First-principles data

palladium trifluoride (space group P321, No. 150) was studied in r2SCAN, where its magnetic Curie temperature equals 170 K, its molecular-field ordering temperature equals 218 K and its magnon bandwidth equals 518 meV. Experimentally, PdF3 (R-3) has a Curie temperature of 10 K.

Within r2SCAN, FeNiRb2S4 (space group Fddd, No. 70) is found to have a magnetic Curie temperature of 291 K, a molecular-field ordering temperature of 1150 K, a Curie-Weiss temperature θ_CW of -578 K, a magnon bandwidth of 312 meV, a spin-wave stiffness of 477 meV Å² and an exchange stiffness of 1.9 pJ/m.

Cs2V3O8 (space group P4bm) was studied in r2SCAN+U, where its magnetic Curie temperature equals 0.85 K, its molecular-field ordering temperature equals 1.6 K, its Curie-Weiss temperature θ_CW equals 1.6 K, its magnon bandwidth equals 1.6 meV, its spin-wave stiffness equals 2.3 meV Å² and its exchange stiffness equals 0.00 pJ/m.

K2CoCr4O14·2H2O (space group P-1, No. 2) was studied in r2SCAN+U, where its magnetic Curie temperature equals 0.12 K, its molecular-field ordering temperature equals 0.17 K, its Curie-Weiss temperature θ_CW equals 0.17 K, its magnon bandwidth equals 0.058 meV, its spin-wave stiffness equals 0.22 meV Å² and its exchange stiffness equals 0.00 pJ/m.

Ni2Ra2FrF9 (space group R3m, No. 160) was studied in r2SCAN+U, where its magnetic Curie temperature equals 30 K, its molecular-field ordering temperature equals 84 K, its Curie-Weiss temperature θ_CW equals -88 K and its magnon bandwidth equals 22 meV.

Within r2SCAN, Pd2Rh5Cr (space group I4/mmm, No. 139) is found to have a magnetic Curie temperature of 628 K, a molecular-field ordering temperature of 753 K, a Curie-Weiss temperature θ_CW of 753 K and a magnon bandwidth of 236 meV.

Within r2SCAN, RhCaF6 (space group R-3, No. 148) is found to have a magnetic Curie temperature of 1.9 K, a molecular-field ordering temperature of 2.5 K, a Curie-Weiss temperature θ_CW of 2.5 K, a magnon bandwidth of 2.4 meV, a spin-wave stiffness of 6.0 meV Å² and an exchange stiffness of 0.02 pJ/m.

Within r2SCAN+U, CoNiZnF6 (space group P-31c, No. 163) is found to have a magnetic Curie temperature of 40 K, a molecular-field ordering temperature of 57 K, a Curie-Weiss temperature θ_CW of -56 K, a magnon bandwidth of 15 meV, a spin-wave stiffness of 123 meV Å² and an exchange stiffness of 0.49 pJ/m.

V4MnMgO12 (space group C2, No. 5) was studied in r2SCAN+U, where its magnetic Curie temperature equals 7.7 K, its molecular-field ordering temperature equals 12 K, its Curie-Weiss temperature θ_CW equals 12 K, its magnon bandwidth equals 2.6 meV, its spin-wave stiffness equals 5.9 meV Å² and its exchange stiffness equals 0.05 pJ/m.

Within r2SCAN+U+rVV10, SnMnF4 (space group C2, No. 5) is found to have a magnetic Curie temperature of 21 K, a molecular-field ordering temperature of 38 K, a Curie-Weiss temperature θ_CW of -41 K and a magnon bandwidth of 4.1 meV.

Within r2SCAN+U, CrNa6Cl8 (space group I4/mmm, No. 139) is found to have a magnetic Curie temperature of 1.5 K, a molecular-field ordering temperature of 2.0 K, a Curie-Weiss temperature θ_CW of 2.0 K, a magnon bandwidth of 0.60 meV, a spin-wave stiffness of 2.4 meV Å² and an exchange stiffness of 0.01 pJ/m.

Gd4O4Se3 (space group Amm2) was studied in r2SCAN, where its magnetic Curie temperature equals 9.0 K, its molecular-field ordering temperature equals 15 K, its Curie-Weiss temperature θ_CW equals -29 K and its magnon bandwidth equals 1.4 meV.

Cr2O3F (space group Imma) was studied in r2SCAN, where its magnetic Curie temperature equals 476 K, its molecular-field ordering temperature equals 722 K, its Curie-Weiss temperature θ_CW equals 682 K and its magnon bandwidth equals 289 meV.

AlVF6 (space group R-3) was studied in r2SCAN+U, where its magnetic Curie temperature equals 1.8 K, its molecular-field ordering temperature equals 2.3 K, its Curie-Weiss temperature θ_CW equals 2.3 K, its magnon bandwidth equals 0.78 meV, its spin-wave stiffness equals 2.5 meV Å² and its exchange stiffness equals 0.02 pJ/m.

WTl2F6 (space group P2_1/c, No. 14) was studied in r2SCAN+U, where its magnetic Curie temperature equals 0.37 K, its molecular-field ordering temperature equals 0.55 K, its Curie-Weiss temperature θ_CW equals 0.55 K, its magnon bandwidth equals 0.30 meV, its spin-wave stiffness equals 0.62 meV Å² and its exchange stiffness equals 0.00 pJ/m.

K2NiPt3O6 (space group R-3m) was studied in r2SCAN, where its magnetic Curie temperature equals 243 K, its molecular-field ordering temperature equals 490 K, its Curie-Weiss temperature θ_CW equals 183 K and its magnon bandwidth equals 653 meV.